Computed values

| Crystal | Theory | Volume of the conventional unit cell [Å³] | Number of atoms in the cell |
|---|---|---|---|
| hexagonal YSi2 | LAK | 57.57 | 3 |